When Tl<sub>2</sub>Ge<sub>2</sub>O<sub>7</sub> (space group P4<sub>1</sub>2<sub>1</sub>2) is calculated with r2SCAN, the cell volume (44 atoms) is 570.7 Å³ and the volume per atom is 12.97 Å³.

When Tl<sub>2</sub>LiMnH<sub>6</sub> (space group P-3m1) is calculated with rev-vdW-DF2, the cell volume (Z = 1) is 125.4 Å³.

When AuSnAs (space group C2) is calculated with r2SCAN, the cell volume is 301.6 Å³ and the number of atoms in the cell is 12.

We ran r2SCAN on ZrVC2 (space group C2/m) and found that its cell volume (16 atoms) is 176.1 Å³.